Q: What does r2SCAN+rVV10 give for triclinic CuAgBr6 in #2?
A: The total magnetic moment is 0.00 μB/formula unit.